First-principles data

## B4 magnesium sulfide
r2SCAN results
calculated nonpolar reference bandgap: 3.65 eV

## cobalt manganese oxide (Co2Mn3O8) (#31)
r2SCAN+U results
calculated nonpolar reference bandgap: 1.48 eV